## TiNb3S6 (P6322)
r²SCAN+rVV10 results
remark: the magnetic order is undecided
magnetic moment: 1.0 μB per formula unit

## MnFeNi2 (Pmmm, No. 47)
PBE results
remark: another spin order may be lower
magnetic moment: 7.48 μB per formula unit

## spinel CoCr2O4
PBE+U results
magnetic moment: 3.00 μB per formula unit

## VFe8 (I4/mmm, No. 139)
TM results
remark: doubtful
magnetic moment: 16.06 μB per formula unit

## BaFe2O4 (P-31m, No. 162)
PBE results
magnetic moment: 0.00 μB per formula unit

## SrRh2As2 (I4/mmm)
r2SCAN results
magnetic moment: 0.00 μB per formula unit

## TiVO4 (Cmmm)
r2SCAN results
remark: the magnetic order is undecided
magnetic moment: 1.00 μB per formula unit

## WCo2 (P-3m1)
r2SCAN results
remark: doubtful; another spin order may be lower
magnetic moment: 3.04 μB per formula unit

## BaMn3NiAs3 (P4/nmm)
r2SCAN results
magnetic moment: 0.00 μB per formula unit

## Ag6Si2O7 (P2/c, No. 13)
r2SCAN results
magnetic moment: 0.00 μB per formula unit

## Mn3V3O8 (P2/c, No. 13)
r2SCAN results
magnetic moment: 0.00 μB per formula unit

## ThIr3 (R-3m, No. 166)
PBE results
magnetic moment: 0.00 μB per formula unit

## famatinite (Cu3SbS4)
HSE06 results
magnetic moment: 0.00 μB per formula unit

## VTcF6 (R-3, No. 148)
HSE06+D3 results
magnetic moment: 0.00 μB per formula unit

## Hf2WO7 (P-1, No. 2)
PBE results
magnetic moment: 0.00 μB per formula unit

## Heusler Co2FeSn (Fm-3m, No. 225)
LDA results
magnetic moment: 4.92 μB per formula unit

## Ru2Co4PtGeSi4 (I4mm)
MS1 results
remark: another spin order may be lower
magnetic moment: 3.42 μB per formula unit

## HfTiNi (Ima2)
r2SCAN results
magnetic moment: 0.00 μB per formula unit

## Ti5Te4 (I4/m, No. 87)
PBE results
magnetic moment: 0.00 μB per formula unit

## V3Tc2Al (Cmmm)
r2SCAN results
remark: the magnetic order is undecided
magnetic moment: 1.61 μB per formula unit

## NbMoS4 (Cmm2)
r²SCAN+rVV10 results
magnetic moment: 0.00 μB per formula unit

## BaSc2Te4 (Pnma, No. 62)
r²SCAN+rVV10 results
magnetic moment: 0.00 μB per formula unit

## BaZn(CO3)2 (R3, No. 146)
r2SCAN results
magnetic moment: 0.00 μB per formula unit

## VMnNi2Sb2 (P-4m2, No. 115)
r²SCAN+rVV10 results
magnetic moment: 6.0 μB per formula unit

## BiNiO3 (R-3, No. 148)
r²SCAN+U results
magnetic moment: 1.12 μB per formula unit

## Cu2GaAlS4 (I-4, No. 82)
HSE06 results
magnetic moment: 0.00 μB per formula unit

## BaZnSbTe4 (P21/c, No. 14)
r²SCAN+rVV10 results
magnetic moment: 0.00 μB per formula unit

## schafarzikite-type MnSb2O4
r²SCAN+U results
magnetic moment: 0.00 μB per formula unit

## BaYAgTe3 (Cmcm, No. 63)
optB86b-vdW results
magnetic moment: 0.00 μB per formula unit

## Mg3In (P63/mmc, No. 194)
LDA results
magnetic moment: 0.00 μB per formula unit

## CuGeAsS (R3m, No. 160)
HSE06 results
magnetic moment: 0.00 μB per formula unit

## 1T-CrTe2
SCAN results
magnetic moment: 2.49 μB per formula unit